DFT results

B2 CoTi (Pm$\bar{3}$m) by DFT (PBE) -> conventional cell volume 26.65 Å³, number of atoms in the cell 2
Cs2KLaI6 (Fm-3m) by r2SCAN+D3(BJ) -> conventional cell volume 2117 Å³, number of formula units Z 4, volume per atom 52.93 Å³
Co$_{2}$PF (R$\bar{3}$m) by DFT-LDA -> conventional cell volume (hexagonal axes) 117.8 Å³, number of atoms in the cell 12
Ni$_{2}$SnGe (P$\bar{6}$m2) by r2SCAN meta-GGA -> conventional cell volume 61.64 Å³, number of atoms in the cell 4
Hg$_{3}$ZrF$_{10}$ (Cmcm) by PBE0 -> conventional cell volume 725.8 Å³, number of atoms in the cell 56, volume per atom 12.96 Å³
dipotassium disulfide (KS) (P6$_{3}$/mmc) by PET-OMAD-S (machine-learned potential) -> conventional cell volume (8 atoms) 232.7 Å³, volume per atom 29.09 Å³
LiMg$_{2}$AlTe$_{4}$ (I$\bar{4}$) by r2SCAN+rVV10 -> conventional cell volume 501.9 Å³, number of atoms in the cell 16
Ag$_{5}$Pb$_{2}$O$_{6}$ (C2/m) by DFT (PBEsol) -> conventional cell volume (Z = 2) 404.3 Å³
BaCu$_{3}$O$_{4}$ (Pm$\bar{3}$n) by DFT-LDA -> conventional cell volume (16 atoms) 191.6 Å³, volume per atom 11.98 Å³
Ca$_{2}$YSi$_{4}$ (P$\bar{4}$m2) by r2SCAN meta-GGA -> conventional cell volume (Z = 1) 149.9 Å³
η-AuSn$_{4}$ (Ccce) by MACE-MPA-0 (a learned potential that was trained on PBE), at its own relaxed structure and not DFT's -> conventional cell volume 524.0 Å³, number of atoms in the cell 20, volume per atom 26.20 Å³
Pt2S2SeTe (Pm) by r2SCAN+D3(BJ) -> conventional cell volume 121.5 Å³, number of atoms in the cell 6, volume per atom 20.25 Å³
Ta$_{4}$IrMg$_{3}$ (Pmmm) by SevenNet-0 (machine-learned potential) -> conventional cell volume (Z = 1) 143.2 Å³
Ba$_{3}$Zn$_{2}$In$_{3}$ (C2/m) by r2SCAN meta-GGA -> conventional cell volume 533.6 Å³, number of formula units Z 2
K3SrScTi3O10 (Pm) by r2SCAN meta-GGA -> conventional cell volume 278.1 Å³, number of atoms in the cell 18
Ag$_{2}$YGaSe$_{4}$ (I$\bar{4}$) by r2SCAN meta-GGA -> conventional cell volume 441.5 Å³, number of formula units Z 2
Ni7Ge4 (Imm2) by r2SCAN meta-GGA -> conventional cell volume (Z = 2) 264.7 Å³
NaYSSe (R3m) by MACE-MPA-0 (machine-learned potential) -> conventional cell volume (hexagonal axes) 296.5 Å³, number of formula units Z 3
LiCr$_{2}$Te$_{4}$ (C2/m) by r2SCAN meta-GGA -> conventional cell volume (14 atoms) 356.4 Å³
Sr$_{2}$RuH$_{6}$ (Fm$\bar{3}$m) by r2SCAN+rVV10 -> conventional cell volume 431.3 Å³, number of atoms in the cell 36
Pt$_{2}$SeS (P$\bar{4}$m2) by r2SCAN meta-GGA -> conventional cell volume 80.44 Å³, number of formula units Z 1
Ba2IF3 (P-3m1) by r2SCAN meta-GGA -> conventional cell volume (Z = 1) 142.6 Å³
Be2Ge2As3P (C2) by r2SCAN+rVV10 -> conventional cell volume 304.0 Å³, number of atoms in the cell 16, volume per atom 19.00 Å³
silver chloride (AgCl) (R3m) by r2SCAN meta-GGA -> conventional cell volume (hexagonal axes, Z = 12) 643.1 Å³